crystal & symmetry & functional & CIELAB lightness & CIELAB a* & color parameter b* & C* (CIELAB color) \\
\hline
SnIn₄Ca₃ & No. 63 & r2SCAN & 81 & 0.00 & -4 & 4 \\
Zr₆AuN₄ & No. 63 & r2SCAN & 79 & 0.00 & 5 & 5 \\
Pa₂PI₂ & No. 164 & r2SCAN+rVV10 & 57 & 5 & -7 & 9 \\
Ba4Cu3O6Se & Im-3m & r2SCAN & 37 & 7 & -3 & 8 \\
NiWP₈ & No. 163 & r2SCAN & 76 & 0.00 & 3 & 3 \\
Sc₄As₃S & No. 65 & r2SCAN & 67 & -2 & -2 & 2 \\
Sc3RuAl3Si2 & P-62m & r2SCAN & 74 & 6 & -7 & 9 \\
Sc3AlO & Cmmm & r2SCAN & 77 & 0.00 & 0.00 & 0.00 \\
CuIrSr & No. 74 & r2SCAN & 80 & 1 & 3 & 3 \\
Sn₄PtRh & No. 123 & r2SCAN & 78 & -3 & -2 & 4 \\
GaPtTh & No. 189 & r2SCAN & 79 & 1 & 4 & 4 \\
Sn₂In₃NiCa₃ & No. 189 & r2SCAN & 80 & 3 & 5 & 6 \\
ScPd8 & I4/mmm & r2SCAN & 80 & 1 & 5 & 5 \\
Y5Pd2As & I4/mcm & r2SCAN & 76 & -2 & 22 & 22 \\
HfHg₂Cl₅ & No. 2 & r2SCAN+rVV10 & 42 & 1 & -3 & 4 \\
SnPt₃La₂Si₄ & No. 115 & r2SCAN & 75 & -1 & 1 & 2 \\
Ir₅Sc₂GeSi₂ & No. 127 & r2SCAN & 75 & 2 & 4 & 5 \\
SnZn₃ & No. 2 & r2SCAN & 91 & 0.00 & -2 & 2 \\
YScPd2 & P4/mmm & r2SCAN & 74 & 7 & 20 & 21 \\
Mg3Pd2Cu & P4/mmm & r2SCAN & 86 & 5 & 6 & 8 \\
Ga₅Pd₂Ca & No. 71 & r2SCAN & 86 & -2 & 5 & 5 \\
SnInMgY & No. 47 & r2SCAN & 84 & 1 & 1 & 1 \\
Ca4IrGa & C2/c & r2SCAN & 79 & 0.00 & 9 & 9 \\
ErSi₂ & No. 63 & r2SCAN & 74 & 3 & 1 & 3 \\